DFT results

AuHf6As2 (space group P-62m)
functional: DFT-r2SCAN
permittivity at 633 nm (ε1): 0.66
permittivity at 633 nm (ε2): 24

Zr2NiIr (space group Amm2)
functional: DFT-r2SCAN
permittivity at 633 nm (ε1): -0.57
permittivity at 633 nm (ε2): 22

Zn2Ir4FeGe (space group P4/mmm)
functional: DFT-r2SCAN
permittivity at 633 nm (ε1): 6.9
permittivity at 633 nm (ε2): 22

EuNiH3 (space group Pm-3m)
functional: DFT-r2SCAN
permittivity at 633 nm (ε1): 3.0
permittivity at 633 nm (ε2): 5.1

Sc3Zn2In4 (space group C2/m)
functional: DFT-r2SCAN
permittivity at 633 nm (ε1): 2.6
permittivity at 633 nm (ε2): 21

Ca2C2I (space group P-1)
functional: DFT-r2SCAN
permittivity at 633 nm (ε1): 2.4
permittivity at 633 nm (ε2): 1.2

GaCo2Ge (space group P4/mmm)
functional: DFT-r2SCAN
permittivity at 633 nm (ε1): 5.9
permittivity at 633 nm (ε2): 18

Ca2Pt7AlSi3 (space group I-4m2)
functional: DFT-r2SCAN
permittivity at 633 nm (ε1): -0.98
permittivity at 633 nm (ε2): 26